Calculations on Np-237 Mossbauer data on Sr₃NpO₆ [R3̄, #148] with r2SCAN meta-GGA yield a mean isomer shift δ with respect to NpAl₂ of -61 mm/s.